According to HSE06, FeAs2 (iron diarsenide) [I4/mcm] has a cell volume V (12 atoms) of 165.1 Å³. According to r2SCAN, Sr2Co2NiSi5 [P4mm] has a unit cell volume (Z = 1) of 167.3 Å³ and a volume per atom of 16.73 Å³. At the MACE-MPA-0 (machine-learned potential) level, Sn3C2Ge [Cm] shows a conventional cell volume of 480.3 Å³, a number of formula units Z of 4 and a volume per atom of 20.01 Å³. According to MACE-MPA-0 (machine-learned potential), Ti3Ru4Pt2Al3 [P-3m1] has a cell volume (12 atoms) of 172.8 Å³ and a volume per atom of 14.40 Å³.